Calculated properties

Sc2SnC MAX phase(10-10) surface / RPBE (remark: on (10−10), nearest to C) / final-state energy EFS for N2 dissociation (adjacent fragments, RPBE): -0.98 eV